Computed values

* Hf2Zn3In3 [Pmmm, No. 47]: r²SCAN C11 174 GPa, C12 63.7 GPa, C13 62.2 GPa, C22 179 GPa, C23 66.8 GPa, C33 181 GPa
* NdCu2In [Fm-3m, No. 225]: r²SCAN C11 138 GPa, C12 61.4 GPa, C44 31.8 GPa
* Ni5InP [P4/mmm, No. 123]: r²SCAN C11 277 GPa, C12 166 GPa, C13 130 GPa, C33 295 GPa, C44 80.6 GPa, C66 115 GPa
* Ca3Ag7Zn4 [C2/m, No. 12]: r²SCAN C11 95.6 GPa, C12 49.4 GPa, C13 50.0 GPa, C22 96.8 GPa, C23 58.7 GPa, C33 93.1 GPa
* C24H20N2O6 [P-1, No. 2]: r²SCAN+rVV10 C24 1.8 GPa, C25 2.2 GPa, C26 1.7 GPa, C34 2.4 GPa, C35 -4.8 GPa, C36 -4.5 GPa
* BiAuS2 [Cm, No. 8]: r²SCAN+rVV10 C44 17.2 GPa, C55 6.3 GPa, C66 13.7 GPa, C15 6.6 GPa, C25 -1.5 GPa, C35 -2.5 GPa
* C4H10DyN3O12 [P-1, No. 2]: r²SCAN+rVV10 C45 2.7 GPa, C46 -3.1 GPa, C56 -0.5 GPa
* Sr2Pt4Al3Si [P-4m2, No. 115]: r²SCAN C11 163 GPa, C12 64.6 GPa, C13 96.1 GPa, C33 150 GPa, C44 41.2 GPa, C66 -0.1 GPa
* MnNiRuGe [F-43m, No. 216]: r²SCAN C11 270 GPa, C12 170 GPa, C44 107 GPa
* Rb3Mn2Br7 [I4/mmm, No. 139]: r²SCAN+U+rVV10 C11 45.7 GPa, C12 11.8 GPa, C13 14.3 GPa, C33 43.3 GPa, C44 5.7 GPa, C66 12.5 GPa
* Y2Mo3O12 [Pba2]: r²SCAN C44 30.2 GPa, C55 29.6 GPa, C66 34.5 GPa
* Tl2SiS3 [P-1, No. 2]: r²SCAN+rVV10 C44 9.5 GPa, C55 12.1 GPa, C66 10.0 GPa, C14 1.0 GPa, C15 -8.1 GPa, C16 -5.5 GPa
* BaRh2Ga2 [Fddd, No. 70]: r²SCAN C11 80.4 GPa, C12 60.5 GPa, C13 64.8 GPa, C22 152 GPa, C23 77.5 GPa, C33 143 GPa
* MgHf2C [P63/mmc, No. 194]: r²SCAN C11 247 GPa, C12 72.5 GPa, C13 33.3 GPa, C33 192 GPa, C44 24.2 GPa
* Ca3Zn2Si2 [C2/m]: r²SCAN C11 85.5 GPa, C12 27.3 GPa, C13 35.3 GPa, C22 105 GPa, C23 31.4 GPa, C33 81.2 GPa
* ScCoB2 [Pnma, No. 62]: r²SCAN C11 357 GPa, C12 64.7 GPa, C13 160 GPa, C22 440 GPa, C23 126 GPa, C33 324 GPa
* rhombohedral BiAlO3: r²SCAN C11 312 GPa, C12 111 GPa, C13 35.7 GPa, C33 240 GPa, C44 54.8 GPa, C14 40.4 GPa
* Sr2SnSe3F2 [Pnma]: r²SCAN C44 27.5 GPa, C55 20.4 GPa, C66 30.5 GPa
* Y3NS3 [Pnma, No. 62]: r²SCAN C11 124 GPa, C12 42.7 GPa, C13 47.5 GPa, C22 163 GPa, C23 54.5 GPa, C33 98.1 GPa
* ZrTi2Al4 [I4/mmm, No. 139]: r²SCAN C11 209 GPa, C12 103 GPa, C13 57.9 GPa, C33 205 GPa, C44 80.0 GPa, C66 122 GPa
* Zn2MnTaO6 [P1, No. 1]: r²SCAN+U C11 337 GPa, C12 158 GPa, C13 137 GPa, C22 270 GPa, C23 111 GPa, C33 265 GPa
* ZrTi2Ni4Sb4 [I-42m, No. 121]: r²SCAN C11 218 GPa, C12 78.4 GPa, C13 76.6 GPa, C33 201 GPa, C44 66.0 GPa, C66 72.6 GPa
* HfZrNiP [P21/m]: r²SCAN C11 324 GPa, C12 108 GPa, C13 98.6 GPa, C22 289 GPa, C23 123 GPa, C33 256 GPa
* Ta2Fe3Al [P63/mmc, No. 194]: r²SCAN C11 387 GPa, C12 102 GPa, C13 90.8 GPa, C33 356 GPa, C44 77.6 GPa
* Pd2Cu2Au5 [P-1, No. 2]: r²SCAN C11 216 GPa, C12 137 GPa, C13 128 GPa, C22 218 GPa, C23 128 GPa, C33 229 GPa
* CaSc2Pt3 [P4/mmm, No. 123]: r²SCAN C11 151 GPa, C12 95.6 GPa, C13 85.4 GPa, C33 166 GPa, C44 43.8 GPa, C66 52.0 GPa
* ScNbAl4 [F-43m, No. 216]: r²SCAN C11 269 GPa, C12 48.7 GPa, C44 99.3 GPa
* ordered Hg0.2Cd0.8O [C2/m, No. 12]: r²SCAN C44 41.9 GPa, C55 39.5 GPa, C66 29.3 GPa, C15 2.9 GPa, C25 4.0 GPa, C35 -5.6 GPa
* AgMgGaSe3 [Cm, No. 8]: r²SCAN+rVV10 C46 -6.5 GPa
* BaSiO3 [P-1, No. 2]: r²SCAN C24 9.4 GPa, C25 -1.6 GPa, C26 -9.9 GPa, C34 7.7 GPa, C35 -1.6 GPa, C36 0.9 GPa
* gamma-ZrNiH3: r²SCAN C11 261 GPa, C12 115 GPa, C13 151 GPa, C22 284 GPa, C23 73.6 GPa, C33 239 GPa
* Y5InSi2 [I4/mcm, No. 140]: r²SCAN C11 120 GPa, C12 12.6 GPa, C13 45.0 GPa, C33 99.9 GPa, C44 50.3 GPa, C66 37.6 GPa